Computed values

Crystal	Space group	System	Method	Remark	Result
K3WO(SH)S3	Pmn21	-	r2SCAN+rVV10 shifted to the HSE06 gap	-	n (E ∥ a, λ = 589 nm) 2.16; b-axis refractive index at 589 nm 2.14; index of refraction along c at a wavelength of 589 nm 1.99
WMo3Se8	P-6m2	-	r2SCAN+SOC	-	magnitude of the valence-band spin splitting 0.00 meV; conduction-band spin splitting 17 meV
Si17C18	Cm	-	r²SCAN	-	magnetic moment 0.00 Bohr magnetons per atom
HgCd2Se3	Cc	-	r2SCAN+rVV10 and r2SCAN	-	strongest infrared line wavenumber 154 cm^-1; integrated IR intensity (strongest peak) 307 km/mol; combined IR intensity of all vibrational modes 1076 km/mol; highest longitudinal-optic (LO) polar mode frequency 199 cm^-1
RbCdP	P-6m2	-	r²SCAN	-	direction-averaged hole mass mh (harmonic mean) 0.210 m0
Rb3ZnH5	I4/mcm	-	r²SCAN	-	G 10.7 GPa; Young's modulus E 26.2 GPa; Poisson's ratio 0.22; theoretical density 3.05 g/cm^3; B 15.6 GPa; universal elastic anisotropy index 0.18
Cs2N3I	P4/mbm	-	SevenNet-0 (machine-learned potential)	-	B0 9 GPa
KCd4Sb3	P4/mmm	-	MACE-MPA-0 (machine-learned potential)	-	B0 21 GPa
BaMg2Cu2	I4/mmm	[001] axis strained uniaxially by -1.5%	SG4	doubtful	strain energy per atom 0.716 meV per atom
BiTi8O7	Cmmm	-	r²SCAN	-	G 90.5 GPa; Young's modulus E 230 GPa; Poisson's ratio 0.27; theoretical density 5.89 g/cm^3; B 165 GPa; universal elastic anisotropy index 0.22
cubic magnesium germanide (111)/hexagonal molybdenum ditelluride (0001) junction	-	-	r2SCAN+rVV10	-	ideal work of separation 0.405 J/m²; minimum atom–atom distance between film and substrate 3.07 angstrom; interface dipole potential -0.647 eV
NaLiZnSe2	C2/m	(010)-oriented surface, slab thickness = 8.1 Å	HSE06	-	⟨dNN⟩ 2.489 angstrom; vertical distance between the film's topmost and bottommost nuclei 6.679 angstrom; minimum atomic pair distance r_min 2.347 angstrom
SrZrSe3	Pnma	(101)-oriented surface, outermost layer Se, subsurface Sr	r2SCAN+rVV10	-	surface energy per unit area 0.46 J/m²
Rb2AsSiH	P21/m	-	PET-MAD-S 1.6 (machine-learned potential)	without LO-TO splitting	ω_max(Γ) 1781 cm^-1
Y5NiRh4	P4/mmm	-	r²SCAN	-	shortest Y–Ni bond length 2.93 angstrom; shortest Y–Rh bond length 2.95 angstrom
NbFe6Al5	Immm	-	r²SCAN	-	electronic density of states at the Fermi level N(EF) 0.52 per eV per atom